Simulation summary

In4N2PSb (P3m1) by HSEsol → computed band gap 0.00 eV